Ra4Sb4Se11 (space group Pnnm) | r2SCAN+rVV10 | volume of the unit cell: 2412 Å³ | number of atoms in the cell: 76
HgBe4S2Te3 (space group R3m) | PBEsol | volume of the unit cell (hexagonal axes, Z = 3): 624.9 Å³ | volume per atom: 20.83 Å³
RuCoPtSi6 (space group Fmm2) | PBE | volume of the unit cell: 529.6 Å³ | number of atoms in the cell: 36
AgAuCuGa2 (space group Fmm2) | PBEsol (remark: doubtful: it relaxed to a cell whose proportions differ from the given one's by over 8%) | volume of the unit cell (Z = 4): 310.3 Å³
Zr2SbS (space group R3m) | HSE06 | volume of the unit cell (hexagonal axes, 12 atoms): 246.5 Å³
Rb5PdAuO2 (space group P4/mmm) | r2SCAN+rVV10 | volume of the unit cell: 285.1 Å³ | number of atoms in the cell: 9
CsNi2Sb2 (space group I4/mmm) | r2SCAN | volume of the unit cell: 274.5 Å³ | number of atoms in the cell: 10 | volume per atom: 27.45 Å³
RbAsBr4 (space group Cmcm) | r2SCAN+rVV10 | volume of the unit cell (24 atoms): 808.6 Å³
CsCO3 (space group R-3c) | HISS | volume of the unit cell (hexagonal axes, 30 atoms): 712.4 Å³
FeSi5 (space group I4/mcm) | MS-PBEl | volume of the unit cell: 310.6 Å³ | number of formula units Z: 4
HgMg3SeTe3 (space group Amm2) | MACE-MPA-0 (machine-learned potential) | volume of the unit cell (16 atoms): 529.7 Å³
Na2ScInBr6 (space group P-3) | r2SCAN+rVV10 | volume of the unit cell (20 atoms): 607.4 Å³
zirconium silicate (space group F-43m) | PET-MAD-S 1.6+D3(BJ) (machine-learned potential) | volume of the unit cell (24 atoms): 554.3 Å³ | volume per atom: 23.10 Å³
wolframite-type iron(III) niobate | r2SCAN | volume of the unit cell (12 atoms): 130.8 Å³ | volume per atom: 10.90 Å³
Ge7Si9 (space group P3m1) | GFN1-xTB (tight binding) | volume of the unit cell: 366.1 Å³ | number of formula units Z: 1
Li2HgSiSe4 (space group Aem2) | r2SCAN | volume of the unit cell (Z = 4): 781.8 Å³